crystal, space group, method, result
Heusler AlPd₂Sc, -, "PBEsol, quasi-harmonic to first order", average linear thermal expansion coefficient from 300 to 1000 K calculated with PBEsol 14.3 10⁻⁶/K; average linear thermal expansion coefficient at 300 K (PBEsol) 13.6 10⁻⁶/K; thermodynamic Gruneisen parameter γ_th from PBEsol at T = 300 K 2.32
Mg2Ir5SiB2, P4/mbm, "PBEsol, quasi-harmonic to first order", average linear thermal expansion coefficient from 300 to 1000 K calculated with PBEsol 8.5 10⁻⁶/K; average linear thermal expansion coefficient at 300 K (PBEsol) 7.7 10⁻⁶/K; thermodynamic Gruneisen parameter γ_th from PBEsol at T = 300 K 2.05; thermal pressure coefficient αK_T at 300 K (PBEsol) 5.81 MPa/K
tetragonal intermetallic Tm₄IrHg₃, P4/mmm, "PBEsol, quasi-harmonic to first order", average linear thermal expansion coefficient from 300 to 1000 K calculated with PBEsol 13.2 10⁻⁶/K; average linear thermal expansion coefficient at 300 K (PBEsol) 13.0 10⁻⁶/K; thermodynamic Gruneisen parameter γ_th from PBEsol at T = 300 K 1.86; thermal pressure coefficient αK_T at 300 K (PBEsol) 3.47 MPa/K
orthorhombic scandium phosphide (Sc₃P₂), Pnma, "PBEsol, quasi-harmonic to first order", average linear thermal expansion coefficient from 300 to 1000 K calculated with PBEsol 10.7 10⁻⁶/K; average linear thermal expansion coefficient at 300 K (PBEsol) 9.7 10⁻⁶/K; thermodynamic Gruneisen parameter γ_th from PBEsol at T = 300 K 1.41; thermal pressure coefficient αK_T at 300 K (PBEsol) 2.91 MPa/K